Computed values

SnLa$_{3}$O (space group C2/m, no. 12) by r²SCAN+rVV10 → C11 76.9 GPa, C12 56.6 GPa, C13 49.5 GPa, C22 85.6 GPa, C23 34.7 GPa, C33 80.6 GPa
Al$_{5}$FeTi (space group P4/mmm, no. 123) by r2SCAN meta-GGA → C11 224 GPa, C12 42.3 GPa, C13 64.7 GPa, C33 210 GPa, C44 81.8 GPa, C66 69.5 GPa
GdNaCs$_{2}$P$_{2}$ (space group Ibam, no. 72) by r²SCAN+rVV10 → C11 48.1 GPa, C12 17.0 GPa, C13 8.2 GPa, C22 39.3 GPa, C23 16.3 GPa, C33 52.1 GPa
Mn$_{3}$SrP$_{2}$ (space group C2/m, no. 12) by r2SCAN meta-GGA → C46 6.9 GPa
Ti3MoPd2 (space group Cmmm) by r2SCAN meta-GGA → C11 252 GPa, C12 147 GPa, C13 130 GPa, C22 257 GPa, C23 128 GPa, C33 260 GPa
BaMg4Zn4 (space group P42/nmc) by r2SCAN meta-GGA → C11 53.0 GPa, C12 46.0 GPa, C13 20.2 GPa, C33 86.3 GPa, C66 33.8 GPa
SrFeF4 (space group C2/c) by r²SCAN+U → C11 112 GPa, C12 52.7 GPa, C13 61.0 GPa, C22 100 GPa, C23 57.8 GPa, C33 122 GPa
NiCa$_{2}$Te$_{4}$O$_{10}$Cl$_{2}$ (space group P-1, no. 2) by r²SCAN+U → C11 110 GPa, C12 35.8 GPa, C13 39.5 GPa, C22 87.3 GPa, C23 30.4 GPa, C33 62.7 GPa
Li$_{2}$TeO$_{3}$ (space group C2/c, no. 15) by r²SCAN+rVV10 → C44 25.5 GPa, C55 23.1 GPa, C66 37.0 GPa, C15 -1.2 GPa, C25 0.1 GPa, C35 0.9 GPa
InMgSc$_{2}$C (space group P4/mmm, no. 123) by r2SCAN meta-GGA → C11 200 GPa, C12 47.5 GPa, C13 48.9 GPa, C33 144 GPa, C44 68.5 GPa, C66 67.9 GPa
GaAuBa$_{2}$N (space group P2$_{1}$/m, no. 11) by r²SCAN+rVV10 → C46 -0.4 GPa
CsBe$_{4}$B$_{3}$O$_{9}$ (space group Pnma, no. 62) by r2SCAN meta-GGA → C44 57.5 GPa, C55 68.8 GPa, C66 87.3 GPa